DFT results

When Ba$_{2}$Rh$_{2}$Si$_{3}$Ge$_{3}$ in C2, No. 5 is calculated with PBEsol, the conventional cell volume is 394.5 Å³, the number of atoms in the cell is 20 and the volume per atom is 19.72 Å³. We ran r2SCAN+rVV10 on ordered ZnTe$_{0.5}$Se$_{0.5}$ in P$\bar{4}$m2, No. 115 and found that its volume of the unit cell (4 atoms) is 100.8 Å³ and its volume per atom is 25.20 Å³. When Ag$_{2}$MnZrSe$_{4}$ in Fmm2, No. 42 is calculated with r²SCAN, the unit cell volume (Z = 4) is 864.9 Å³ and the volume per atom is 27.03 Å³. We ran SevenNet-l3i5 (machine-learned potential) on double perovskite Ba$_{2}$ScNbO$_{6}$ in Fm$\bar{3}$m, No. 225 and found that its volume of the conventional unit cell (Z = 4) is 579.2 Å³.